| compound | space group | case | functional | remark | result |
|---|---|---|---|---|---|
| CaMn$_2$P$_2$ (calcium manganese phosphide) | #139 | - | r2SCAN | - | net moment 0.0 μB per atom |
| intermetallic PdAu$_2$Bi$_4$ | #12 | - | r2SCAN+rVV10 | - | calculated band gap 0.0 eV |
| intermetallic BaSr$_4$Pd$_2$ | #46 | - | r2SCAN | - | nearest neighbours (Sr–Pd) 3.00 Å; nearest neighbours (Ba–Pd) 3.23 Å |
| SiS2 | Pna21 | +1.5% biaxial strain in the (001) plane, other dimensions held | PBEsol | - | lowest optical phonon at the zone centre (negative if imaginary) 83.45 cm⁻¹ |
| intermetallic RhCo$_3$Zn$_4$ | #123 | lattice fixed to that of RhPt$_3$Zn$_4$ | PET-OMat-S (machine-learned potential) | - | lowest optical phonon at the zone centre (negative if imaginary) -35.83 cm⁻¹ |
| intermetallic Ni$_5$Al$_3$ | #65 | biaxial ε$_∥$ = +1%, (010) plane | r2SCAN | - | volume 11 Å³ per atom |
| NbB (niobium boride) | #62 | - | r2SCAN | - | states at the Fermi level per eV per atom of its element (Nb 4d) 0.35; states at the Fermi level per eV per atom of its element (B 2p) 0.046 |
| AgHg$_2$AlS$_4$ (silver mercury aluminum sulfide) | #121 | - | HSE06 | - | calculated band gap 1.6 eV |
| AlB2-type HfB$_2$ | - | Hf-site Ni (NiHf), 1/8 substitution | r2SCAN+rVV10 | - | substitution energy 4.8 eV |
| SrRhGa3 | I4mm | - | r2SCAN | metallic, and in good metals electrons carry most of the heat | electronic thermal conductivity by Wiedemann Franz at 300 K 26 W/(m K); bulk over shear modulus 2.51; longitudinal sound speed 4.13 km/s; transverse sound speed 2.11 km/s; mean sound speed 2.36 km/s; Debye temperature 258 K; minimum lattice thermal conductivity 0.63 W/(m K) |
| Tl$_3$MnPu$_2$Se$_6$ (thallium manganese plutonium selenide) | #12 | - | r2SCAN+rVV10 | - | plasma frequency 0.48 eV; rms Fermi velocity 1.06 ×10⁵ m/s; resistivity times mean free path 245 ×10⁻¹⁶ Ω m²; lowest plasma frequency 0.32 eV; highest plasma frequency 0.69 eV; resistivity times mean free path along best axis 128 ×10⁻¹⁶ Ω m² |
| Nb2FePdSn2 | I-42d | - | r2SCAN | - | strongest Raman line 197 cm-1; strongest Raman line percent of area 24; strongest Raman line efficiency 8800 ×10⁻⁹ per cm per sr; total Raman efficiency 37000 ×10⁻⁹ per cm per sr; mean electronic permittivity 24.53 |